First-principles data

MgWF6 in R-3 | r²SCAN+U | stiffness coefficient c11: 36.5 GPa | stiffness coefficient c12: -2.8 GPa | stiffness coefficient c13: 21.6 GPa | stiffness coefficient c33: 87.8 GPa | stiffness coefficient c44: 37.6 GPa | stiffness coefficient c14: -21.1 GPa
Ag2SnTe3 in Cmc2_1, no. 36, at 300 K | r²SCAN+rVV10 | phonon frequency at 50% of cumulative κ_lat (grain size 100 nm): 28 cm^-1 | phonon frequency at 90% of cumulative κ_lat (grain size 100 nm): 76 cm^-1
Ga2Pd8Te in Immm, no. 71 | r2SCAN | formation energy: -0.41 eV/atom
cavoite (CaO7V3) | r²SCAN+U shifted to the HSE06 gap | long-wavelength limit of the optical refractive index n∞: 1.94 | clamped-ion dielectric permittivity ε(∞): 3.76 | index of refraction at 589 nm: 1.98 | birefringence Δn at long wavelengths: 0.229 | Δn at 589 nm: 0.240 | Abbe number: 32
Pd3Sn2Te2 in P2_1/c, no. 14 | r2SCAN | EFG Vzz (Sn): 23.1 ×10²¹ V/m² | quadrupole asymmetry parameter for tin: 0.33 | EFG Vzz (Te): -13.2 ×10²¹ V/m² | quadrupole asymmetry parameter for tellurium: 0.59
K3Zn2F7 in I4/mmm, K on Zn's site | r²SCAN with HSE06 band edges (remark: further charges may be stable) | acceptor level (0/-) above Ev: 1.77 eV | acceptor level (0/-) below Ec: 4.86 eV
AgLuS2 in I4_1/amd, no. 141 | r2SCAN | me*: 0.30 m_0
Au3Pd4V2 in C2/m, no. 12 | r2SCAN | stiffness coefficient c44: 66.5 GPa | stiffness coefficient c55: 68.6 GPa | stiffness coefficient c66: 42.9 GPa | stiffness coefficient c15: 6.3 GPa | stiffness coefficient c25: 16.2 GPa | stiffness coefficient c35: -23.4 GPa